DFT results

Compound & Symmetry & Functional & Remark & Result \\
\hline
Sc2AlN3 & I4/mmm & DFT (PBEsol) & - & volume of the unit cell (Z = 2) 124.1 Å³ \\
CuAlBr4 & I-4 & optB88-vdW & doubtful: it relaxed to a cell whose proportions differ from the given one's by over 8% & volume of the unit cell 340.5 Å³; number of formula units Z 2; volume per atom 28.37 Å³ \\
Cu$_{2}$Fe$_{2}$S$_{2}$SeTe & No. 5 & DFT (PBEsol) & - & volume of the unit cell (16 atoms) 306.6 Å³ \\
gamma-InSe & R3m & r²SCAN+D3(BJ) & - & volume of the unit cell (hexagonal axes, 12 atoms) 354.9 Å³ \\
ZnScS2 & R-3m & DFT (PBEsol) & - & volume of the unit cell (hexagonal axes, 12 atoms) 203.1 Å³ \\
orthorhombic NiGe & Pnma & r2SCAN meta-GGA & - & volume of the unit cell 106.4 Å³; number of formula units Z 4; volume per atom 13.30 Å³ \\
Mg4STe3 & R3m & PET-OMAD-S (machine-learned potential) & - & volume of the unit cell (hexagonal axes) 728.8 Å³; number of formula units Z 3; volume per atom 30.37 Å³ \\
YPo & Fm-3m & PET-MAD-S 1.6 (machine-learned potential) & - & volume of the unit cell 253.4 Å³; number of formula units Z 4 \\
Cs4TeSe & P4/mmm & HSE06 hybrid DFT & - & volume of the unit cell 330.1 Å³; number of atoms in the cell 6; volume per atom 55.01 Å³ \\
HfTe2 & P-3m1 & PBE+D3(BJ) & - & volume of the unit cell 85.62 Å³; number of formula units Z 1 \\
monoclinic La$_{8}$P$_{4}$Se$_{2}$S & C2/m & DFT (PBEsol) & - & volume of the unit cell (Z = 2) 839.8 Å³ \\
orthorhombic TaAgCs$_{2}$S$_{4}$ & Fddd & r²SCAN+rVV10 & - & volume of the unit cell (64 atoms) 2036 Å³ \\
Ta2Ge & Pnma & r2SCAN meta-GGA & - & volume of the unit cell 202.3 Å³; number of atoms in the cell 12 \\
orthorhombic Pt$_{2}$La$_{3}$Ca & Pmc2$_{1}$ & r2SCAN meta-GGA & - & volume of the unit cell (Z = 2) 343.2 Å³ \\
PtSe$_{5}$V & No. 63 & r²SCAN+rVV10 & - & volume of the unit cell (28 atoms) 598.1 Å³; volume per atom 21.36 Å³ \\
monoclinic PbSnMgAs$_{2}$ & Cm & HSE06 hybrid DFT & - & volume of the unit cell (10 atoms) 256.3 Å³ \\
tetragonal NbFeSr$_{2}$O$_{6}$ & P4/mmm & r²SCAN+U & - & volume of the unit cell (Z = 1) 126.5 Å³ \\
alpha-GaN & - & AM05 & - & volume of the unit cell 45.37 Å³; number of formula units Z 2; volume per atom 11.34 Å³ \\
hexagonal Al$_{3}$Mn$_{2}$Hf$_{2}$ & P6/mmm & r²SCAN+rVV10 & not the ground state & volume of the unit cell 118.4 Å³; number of atoms in the cell 7 \\
orthorhombic Cu$_{3}$Mg$_{5}$Sc & C222 & r2SCAN meta-GGA & - & volume of the unit cell 652.3 Å³; number of formula units Z 4 \\
tetragonal AlTl$_{2}$F$_{5}$ & P4/mbm & r2SCAN meta-GGA & - & volume of the unit cell 286.6 Å³; number of atoms in the cell 16; volume per atom 17.91 Å³ \\
cubic Mn$_{6}$GeSn & Pm$\bar{3}$ & r2SCAN meta-GGA & - & volume of the unit cell 127.6 Å³; number of formula units Z 1; volume per atom 15.95 Å³ \\
tetragonal Ga$_{3}$MgBa & I$\bar{4}$m2 & TM & doubtful: the cell isn't fully relaxed & volume of the unit cell 227.6 Å³; number of formula units Z 2 \\
PdRhO$_{2}$ delafossite & - & DFT (PBEsol) & - & volume of the unit cell (hexagonal axes) 141.6 Å³; number of atoms in the cell 12 \\